DFT results

We ran r2SCAN on PrY3Zn2 (P4/mmm) and found that its cell volume (Z = 1) is 160.4 Å³.